At the DFT (r2SCAN) level, VPd2 in C2/c shows a unit cell volume (Z = 4) of 174.2 Å³. According to PET-OMat-S (machine-learned potential), Zr2TiCrN4 in P2/m has a unit cell volume (Z = 1) of 85.59 Å³. At the r2SCAN+rVV10 level, Mo2SSeTe2 in R3m shows a unit cell volume (hexagonal axes, 18 atoms) of 398.4 Å³ and a volume per atom of 22.13 Å³. According to DFT-LDA, HfZrCl4F4 in P2 has a unit cell volume of 186.7 Å³ and a number of atoms in the cell of 10. According to DFT (r2SCAN), Au3VTe4 in P-43m has a unit cell volume of 244.4 Å³ and a number of formula units Z of 1. At the DFT (PBEsol) level, Pt2GeSi in Pmma shows a unit cell volume of 120.3 Å³, a number of formula units Z of 2 and a volume per atom of 15.03 Å³. According to r2SCAN+D4, AgZnIn2 in R-3m has a unit cell volume (hexagonal axes) of 243.6 Å³, a number of formula units Z of 3 and a volume per atom of 20.30 Å³. According to DFT (r2SCAN), VMnRu in I4mm has a unit cell volume (6 atoms) of 82.08 Å³.